DFT results

## NaAuF2 [R-3m]
DFT (r2SCAN) results
ρ: 7.17 g/cm^3
energy relative to competing phases: 51 meV/atom
cohesive energy: 3.45 eV/atom

## Al2NAs [P3m1]
DFT (LDA) results
formation energy: -0.7 eV/atom

## NbCo2Rh5 [P4/mmm]
DFT (r2SCAN) results
highest magnetic moment on any atom: 2.33 μ_B
volume magnetization μ0M: 0.00 T
abs(P(EF)): 0.0 %
energy change from FM to the most stable non-FM ordering: -32 meV per magnetic atom

## VSnS4, 2D form, +1% biaxial strain in its plane
DFT (r2SCAN) results
E_vac − EF: 6.3 eV

## Zr2Os [I4/mcm]
DFT (r2SCAN) results
net spin moment: 0.0 μ_B/atom

## RbLi2Sb [Fm-3m]
r2SCAN+rVV10 results
volume: 25 Å³ per atom

## RbLiBeF4 [F-43m]
DFT (r2SCAN) results
formation energy: -3.3 eV/atom

## ScP3O8F2 [C2]
DFT (r2SCAN) results
volume: 19 Å³ per atom

## V5Ge2Si [I4/mcm], no spin
DFT (r2SCAN) results
ρ: 6.68 g/cm^3
cohesive energy: 4.98 eV/atom
N(EF): 0.67 per eV per atom

## rhombohedral Sb [R-3m], -1% biaxial strain in the (0001) plane
SevenNet-0 (machine-learned potential) results
lowest zone-centre optic mode frequency (negative when imaginary): 100.9 cm⁻¹

## ordered GaP0.5As0.5 [R-3m]
DFT (LDA) results
DOS near EF (about ±0.2 eV): 0.456 states/eV per atom
average vF: 8.437 10⁵ m/s

## MnGeF8 [Imm2]
r2SCAN+U results
net spin moment: 0.0 μ_B/atom